Computed values

Task: estimate the r2SCAN+rVV10 result for PtBaH₆ (R3̄m).
Answer: volume of the conventional unit cell (hexagonal axes) 279.4 Å³ and number of formula units Z 3

Task: estimate the PBEsol result for Ag$_2$CaGeS$_4$ (I222, orthorhombic).
Answer: volume of the conventional unit cell 335.3 Å³ and number of atoms in the cell 16

Q: What does PBEsol give for the silver copper fluoride AgCuF$_6$ (P312, trigonal)?
A: The volume of the conventional unit cell is 95.98 Å³ and the number of atoms in the cell is 8.

Task: estimate the r2SCAN result for the scandium technetium carbide Sc$_2$Tc$_2$C$_3$ (C2/m, monoclinic).
Answer: volume of the conventional unit cell (Z = 2) 176.8 Å³